Calculated properties

Ba2CaAl [P4mm, tetragonal] / PBEsol (remark: without LO-TO splitting) / highest-frequency Γ mode without LO–TO splitting: 202 cm^-1
Sr2Ga2O5 [Pbca, orthorhombic] / r2SCANh (remark: without LO-TO splitting) / highest-frequency Γ mode without LO–TO splitting: 769 cm^-1
NbAl [Cmmm, orthorhombic] / PET-OMAD-S (machine-learned potential) (remark: without LO-TO splitting) / highest-frequency Γ mode without LO–TO splitting: 314 cm^-1
LiIn2SbTe2 [I-4m2, tetragonal], -0.75% biaxial strain in the (110) plane / PET-OMAD-S (machine-learned potential) (remark: without LO-TO splitting) / highest-frequency Γ mode without LO–TO splitting: 342 cm^-1
Ta2NbW5 [P-4m2, tetragonal] / SevenNet-l3i5 (machine-learned potential) (remark: without LO-TO splitting) / highest-frequency Γ mode without LO–TO splitting: 201 cm^-1
Mn4GaAl [Cmmm, orthorhombic], -1.2% biaxial strain in the (001) plane / PET-OMat-S (machine-learned potential) (remark: without LO-TO splitting) / highest-frequency Γ mode without LO–TO splitting: 375 cm^-1
Zn5Se3STe [Cm, monoclinic], -1% biaxial strain in the (001) plane / PBEsol (remark: without LO-TO splitting) / highest-frequency Γ mode without LO–TO splitting: 312 cm^-1
Y2ScInN [P4/mmm, tetragonal] / PBEsol (remark: without LO-TO splitting) / highest-frequency Γ mode without LO–TO splitting: 442 cm^-1
SnPtS4 [Imma, orthorhombic] / PET-OMAD-S (machine-learned potential) (remark: without LO-TO splitting) / highest-frequency Γ mode without LO–TO splitting: 329 cm^-1
Cs2PbCl2At2 [I4/mmm, tetragonal], -1% uniaxial strain along [110] / PBEsol (remark: without LO-TO splitting) / highest-frequency Γ mode without LO–TO splitting: 136 cm^-1
CdHgBe2Te4 [P3m1, trigonal] / PBEsol (remark: without LO-TO splitting) / highest-frequency Γ mode without LO–TO splitting: 479 cm^-1
MgScZr [I4mm] / r2SCAN (remark: without LO-TO splitting) / highest-frequency Γ mode without LO–TO splitting: 240 cm^-1
TaSnSe2 [P-6m2, hexagonal], -1.5% uniaxial strain along [1-100] / MACE-MPA-0 (machine-learned potential) (remark: without LO-TO splitting) / highest-frequency Γ mode without LO–TO splitting: 254 cm^-1
Hf2Si3C4Ge [R3m, rhombohedral], at 6 GPa / PBEsol (remark: without LO-TO splitting) / highest-frequency Γ mode without LO–TO splitting: 847 cm^-1
InAl3Sb2As2 [R3m, rhombohedral] / vdW-DF2 (remark: without LO-TO splitting) / highest-frequency Γ mode without LO–TO splitting: 325 cm^-1
H5NCl2 [Imm2] / rev-vdW-DF2 (remark: without LO-TO splitting) / highest-frequency Γ mode without LO–TO splitting: 3156 cm^-1